{"compound": "In2AsP", "space_group": "P-4m2", "method": "the study of doping limits (r2SCAN, against HSE06's band edges)", "n-type Fermi-level limit below E_C [eV]": -1.15, "lowest Fermi level attainable by p-type doping, referenced to the VBM [eV]": -0.50, "larger of the n-type and p-type doping limits [eV]": -0.50}
{"compound": "In2Te2Se", "space_group": "Cc, #9", "method": "the study of doping limits (r2SCAN+rVV10, against HSE06's band edges)", "n-type Fermi-level limit below E_C [eV]": -0.13, "lowest Fermi level attainable by p-type doping, referenced to the VBM [eV]": 0.26}
{"compound": "Zn2Sn2SbAs3", "space_group": "C2", "method": "the study of doping limits (r2SCAN+rVV10, against HSE06's band edges)", "n-type Fermi-level limit below E_C [eV]": -0.168, "lowest Fermi level attainable by p-type doping, referenced to the VBM [eV]": -0.35}
{"compound": "Zn2TeSe", "space_group": "R3m, #160", "method": "the study of doping limits (r2SCAN, against HSE06's band edges)", "n-type Fermi-level limit below E_C [eV]": -0.24, "lowest Fermi level attainable by p-type doping, referenced to the VBM [eV]": -0.68}
{"compound": "NaInSn2", "space_group": "P2_12_12_1, #19", "method": "the study of doping limits (r2SCAN, against HSE06's band edges)", "n-type Fermi-level limit below E_C [eV]": -0.39, "lowest Fermi level attainable by p-type doping, referenced to the VBM [eV]": 0.19}
{"compound": "LaAsTe", "space_group": "Pnma, #62", "method": "the study of doping limits (r2SCAN+rVV10, against HSE06's band edges)", "n-type Fermi-level limit below E_C [eV]": -0.70, "lowest Fermi level attainable by p-type doping, referenced to the VBM [eV]": -0.46}
{"compound": "Ga2BiP", "space_group": "I-42d, #122", "method": "the study of doping limits (r2SCAN, against HSE06's band edges)", "n-type Fermi-level limit below E_C [eV]": -0.29, "lowest Fermi level attainable by p-type doping, referenced to the VBM [eV]": -0.75, "larger of the n-type and p-type doping limits [eV]": -0.29}
{"compound": "chalcopyrite LiGaTe2", "space_group": "I-42d", "method": "the study of doping limits (r2SCAN+rVV10, against HSE06's band edges)", "n-type Fermi-level limit below E_C [eV]": 0.90}